1. Ga in place of Si at the interface of NiSi(212) on Si(001), 1.69×10¹⁴ per cm²: HSE06 hybrid DFT (remark: the contact is strongly strained; this method puts another site lower; an idealized interface; the same calculation in r2SCAN failed its lab check) energy difference ΔE for Si-site substitution in bulk-like Si, measured from the main interface site 1.21 eV, relative energy (Si site in the 3rd Si atomic layer vs. main interface site) 0.61 eV, energy change on moving the impurity from the main interface site to the Si site in the second atomic layer of NiSi -0.10 eV, energy at the Si site in bulk NiSi relative to the main interface site 0.26 eV
2. interfacial Sc occupying Al or Ga lattice sites in the Al₀.₅Ga₀.₅As/GaAs(001) heterostructure, 1.56×10¹⁴ per cm²: r2SCAN meta-GGA energy at the Ga site in bulk GaAs relative to the main interface site 0.10 eV, E(Ga site, 8th atomic layer of GaAs) − E(main interface site) 0.10 eV, impurity energy on the Ga sublattice in the fourth atomic plane of GaAs, referenced to the principal interfacial site 0.10 eV, energy change on moving the impurity from the main interface site to the Ga site in the second atomic layer of GaAs 0.06 eV, relative energy when substituting for Al in the first Al₀.₅Ga₀.₅As atomic layer (main interface site = 0) 0.07 eV, relative energy when substituting for Ga in the first Al₀.₅Ga₀.₅As atomic layer (main interface site = 0) 0.00 eV